First-principles data

Sr16AuHf7O32 (space group P2/m) / PBE0 / crystallographic density D_x: 6.58 g/cc
K2PuCl4F2 (space group C2/m) / r2SCAN+rVV10 / average volume per atom: 24.3 Å³/atom
ScP2O7 (space group P21) / DFT-HSE06 / computed energy gap: 0.36 eV
Ba3Sn2P4 (space group P21/c), Si_P, 4e (0.47, 0.07, 0.28) / r2SCAN+rVV10 with HSE06 band edges (remark: further charges may be stable) / zero-phonon line for electron capture in charge state 0: 0.74 eV / Franck–Condon shift for electron capture at charge 0: 0.15 eV / avg. phonon energy (e⁻ capture at q = 0): 25 meV / lower limit of the Huang-Rhys parameter for electron capture at q = 0: 6.1 / classical ΔE_b for nonradiative electron capture at charge 0: 0.55 eV / luminescence band maximum for radiative capture of an electron by the defect with charge 0: 0.58 eV
ordered W0.25Mo0.75Se2 (space group P-6m2), T = 600 K / r2SCAN+rVV10 / κ_lat (a axis): 25 W/m·K / lattice contribution to the b-axis thermal conductivity: 25 W/m·K / κ_lat (c axis): 0.77 W/m·K
Ag2SnTiS4 (space group Pmn21) / PET-OMat-S (machine-learned potential) / Hill shear modulus: 8.36 GPa / isotropic Young's modulus in the Voigt–Reuss–Hill (VRH) scheme: 23.39 GPa / Poisson's ratio (Voigt–Reuss–Hill average): 0.399 / longitudinal wave speed c_L in a polycrystal: 3.405 km/s / v_t (polycrystal): 1.398 km/s / elastic-constant Debye temperature T_D: 161.6 K
SrScZrAs3 (space group P21/m) / DFT-r2SCAN / total magnetic moment per atom: 0.00 μ_B/atom
Rh2PtIn (space group I-4m2) / DFT-r2SCAN / computed energy gap: 0.00 eV
YRh2GaSi (space group P4/nmm) / DFT-HSE06 / average volume per atom: 16.8 Å³/atom
Fe6GaSi (space group P4/mmm) / DFT-r2SCAN / Fe-projected mean phonon frequency: 217 cm-1 / Ga-projected mean phonon frequency: 192 cm-1 / Si-projected mean phonon frequency: 290 cm-1
Ba5Rh2Ag (space group I4/mcm) / DFT-r2SCAN / modulus of rigidity (G): 6.0 GPa / Young's modulus of elasticity: 16.5 GPa / Poisson's ratio (μ): 0.37 / crystallographic density D_x: 5.87 g/cc / modulus of hydrostatic compression: 21.7 GPa / Ranganathan–Ostoja-Starzewski anisotropy index: 0.28
rutile germania (space group P42/mnm), As_Ge–V_Ge / DFT-HSE06 (remark: As_Ge–v_Ge(+1) can rearrange into a lower defect; the host may rearrange around As_Ge–v_Ge(+1); As_Ge–v_Ge can rearrange into a lower defect; shallow levels aren't counted) / most positive stable charge state: 1 e
ordered Ba1.5Ca0.5Ge (space group Ibam) / HSE06 + spin-orbit coupling / Seebeck tensor component S_cc at room temperature without doping: -192 uV/K / Seebeck tensor component S_cc at 600 K without doping: -146 uV/K / Seebeck tensor component S_cc at 900 K without doping: -111 uV/K
Y4RuBi (space group C2/c) / DFT-r2SCAN / ρ × λ (worst axis): 78.2 ×10⁻¹⁶ Ω m² / current spin polarization: -14 %
(01-15)-oriented ScV2C2 surface (space group R-3m) / DFT-r2SCAN / vacuum work function: 4.11 eV
Gd3InO6 (space group Cmc21) / DFT-r2SCAN / electron mass parallel to the c-axis: 0.43 m_0 / m_e*[010]: 0.54 m_0 / effective electron mass in the a direction: 0.56 m_0
Ca6PdBi2 (space group P-62m) / r2SCAN+rVV10 / total DOS at the Fermi energy calculated with SOC: 0.48 per eV per atom
Mn2Fe3Co2, film with its surfaces parallel to the (110) planes, ca. 11 Å thick, in the ordered crystal's own setting, outermost Co sites occupied by Ni / WC / total magnetic moment per atom: 1.82 μ_B/atom
C16H8Fe3N2O9S2 (space group P-1) / r2SCAN+rVV10 / average volume per atom: 12.8 Å³/atom
Hg2CdS3 (space group Cc) / r2SCAN+rVV10 and r2SCAN (remark: signs depend on the cell's orientation) / e31 coefficient: 0.34 C m⁻² / e32 coefficient: 0.36 C m⁻² / e33 coefficient: -0.70 C m⁻² / e35 coefficient: -0.01 C m⁻²
Cm2BrCl5 (space group Pm) / r2SCAN+rVV10 / V_zz(Br): -7.87 ×10²¹ V/m² / quadrupole asymmetry parameter for bromine: 0.74 / absolute value of the nuclear quadrupole coupling constant of bromine: 58.8 MHz / position of the highest-frequency peak in the bromine NQR spectrum: 32.0 MHz
(0001)-oriented Ru3Co surface (space group P63/mmc), thickness t = 6.2 Å / MS0 (remark: doubtful: it includes the strain energy of another functional's geometry) / surface energy γ: 2.85 J/m²
rhombohedral aluminum carbide, V_C, Wyckoff position 6c at (0, 0, 0.22) / r2SCAN with HSE06 band edges (remark: further charges may be stable) / N_unpaired (q = +2): 0.00 / N_unpaired (q = +1): 1 / N_unpaired (q = 0): 0.00
Mn2SSe2, 2D slab, bilayer, 180° twist, Se on top of S / r2SCAN+rVV10 / D(E) averaged from about 0.2 eV below to about 0.2 eV above E_F: 0.250 states/eV per atom / spin polarization near the Fermi level: 99.99 % / maximum local spin moment: 4.024 μB / interlayer binding energy E_b of the two sheets: 0.361 J/m²